At the DFT-r2SCAN level, orthorhombic perovskite CsCaI3 shows a net magnetic moment of 0.00 μB/formula unit.
At the DFT-r2SCAN level, tetragonal Gd2ThO2S3 [#107] shows a net magnetic moment of 0.00 μB/formula unit.
According to PBE+U, NaCoNbO4 [P4322] has a net magnetic moment of 0.00 μB/formula unit.
At the DFT-r2SCAN level, tetragonal ScRh2Sn2 [#129] shows a net magnetic moment of 0.00 μB/formula unit.
At the r2SCAN+rVV10 level, monoclinic SnMo2O7 [#14] shows a net magnetic moment of 0.00 μB/formula unit.
According to DFT-r2SCAN, triclinic Rb3MgRh3Sn3O14 [#1] has a net magnetic moment of 0.00 μB/formula unit.
According to DFT-PBEsol, orthorhombic Fe4Ag3Pt2 [#44] (remark: another spin order may be lower) has a net magnetic moment of 11.64 μB/formula unit.
At the DFT-r2SCAN level, rhombohedral AlTi4S8 [#166] shows a net magnetic moment of 0.00 μB/formula unit.
At the r2SCAN+rVV10 level, 3R-AgGaO2 shows a net magnetic moment of 0.00 μB/formula unit.
According to r2SCAN+U, ZrV2O6 [Cm] has a net magnetic moment of 0.00 μB/formula unit.
At the DFT-r2SCAN level, tetragonal WMo2N3 [#123] shows a net magnetic moment of 0.00 μB/formula unit.
According to r2SCAN+rVV10, triclinic K4ZrO4 [#2] has a net magnetic moment of 0.00 μB/formula unit.
At the DFT-r2SCAN level, monoclinic CsBeVS3 [#12] (remark: the magnetic order is undecided) shows a net magnetic moment of 2.00 μB/formula unit.
According to DFT-PBEsol, K2NbSbO6 [Fm-3m] has a net magnetic moment of 0.00 μB/formula unit.
According to DFT-r2SCAN, monoclinic K2YScO4 [#13] has a net magnetic moment of 0.00 μB/formula unit.
According to DFT (LDA), orthorhombic Mn3CuAl4 [#47] (remark: other calculations of this phase find no net moment) has a net magnetic moment of 4.83 μB/formula unit.
At the DFT-r2SCAN level, tetragonal K2MnF5 [#123] (remark: not the ground state) shows a net magnetic moment of 4.0 μB/formula unit.
According to DFT-r2SCAN, tetragonal Lu2Au2In [#127] has a net magnetic moment of 0.00 μB/formula unit.
According to DFT-r2SCAN, Ca3MoO6 [P21/c] has a net magnetic moment of 0.00 μB/formula unit.
According to DFT-PBEsol, Co2NiCu5 [C2/m] (remark: another spin order may be lower) has a net magnetic moment of 3.24 μB/formula unit.
According to DFT-PBE, L21 ThAu2In has a net magnetic moment of 0.00 μB/formula unit.
According to DFT-r2SCAN, BiRhTe [P213] has a net magnetic moment of 0.00 μB/formula unit.
According to r2SCAN+rVV10, cubic Li6MnCl8 [#225] (remark: other calculations of this phase find no net moment) has a net magnetic moment of 5.00 μB/formula unit.
According to DFT-r2SCAN, monoclinic Mg2Ti4C3O3 [#12] has a net magnetic moment of 0.00 μB/formula unit.
At the DFT-r2SCAN level, rhombohedral TlGaO2 [#155] shows a net magnetic moment of 0.00 μB/formula unit.
According to DFT (LDA), hexagonal MnCN2 [#194] (remark: not the ground state) has a net magnetic moment of 4.93 μB/formula unit.
According to DFT-r2SCAN, β-TeO3 has a net magnetic moment of 0.00 μB/formula unit.
At the DFT-r2SCAN level, rhombohedral Ca4MgO5 [#166] shows a net magnetic moment of 0.00 μB/formula unit.
According to DFT-PBEsol, tetragonal BaSc4Ti22Tc24 [#123] has a net magnetic moment of 0.00 μB/formula unit.
According to DFT-r2SCAN, tetragonal Zr4CrN5 [#87] (remark: another spin order may be lower) has a net magnetic moment of 3.04 μB/formula unit.
According to r2SCAN+U, monoclinic LiNiPt2O6 [#12] has a net magnetic moment of 0.00 μB/formula unit.
According to PBEsol+SOC, tetragonal RbMnS2 [#119] (remark: not the ground state) has a net magnetic moment of 4.00 μB/formula unit.